First-principles data

formula & symmetry & theory & remark & ω$_{max}$(Γ) [cm⁻¹] \\
\hline
monoclinic CuAg$_2$SrF$_6$ & P2$_1$/c & DFT (r2SCAN) & has imaginary modes; without LO-TO splitting & 471 \\
orthorhombic SnCa$_3$F$_2$ & Cmcm & DFT (r2SCAN) & without LO-TO splitting & 407 \\